Simulation summary

ZrIrGe (space group Pnma)
functional: r2SCAN meta-GGA
conventional cell volume: 201.2 Å³
number of atoms in the cell: 12

Ni6OF11 (space group Pm)
functional: r²SCAN+U
conventional cell volume (18 atoms): 199.4 Å³

RbBeScSe3 (space group P21/m, monoclinic)
functional: r²SCAN+rVV10
conventional cell volume (Z = 2): 308.6 Å³

HfZr5Au2Ag (space group Fmm2)
functional: r2SCAN meta-GGA
conventional cell volume (36 atoms): 756.7 Å³
volume per atom: 21.02 Å³